| formula | functional | valence band lineup (film measured from the substrate) [eV] | conduction band lineup (film measured from the substrate) [eV] |
|---|---|---|---|
| cubic xenon (100)/tetragonal iron trigallide (001) | r²SCAN+rVV10 with HSE06 band edges | -3.55 | 2.50 |
| orthorhombic strontium bismuth tantalate (110)/hexagonal molybdenum disulfide (0001) | r²SCAN+rVV10 with HSE06 band edges | -1.43 | 0.86 |
| F-43m GaSb(100) on Pm-3m SrTiO3(100) | r²SCAN+rVV10 with HSE06 band edges | 3.46 | 0.740 |
| cubic yttrium nitride (100)/tetragonal Sr$_{4}$P$_{2}$O (001) | r²SCAN+rVV10 with HSE06 band edges | -0.23 | -1.07 |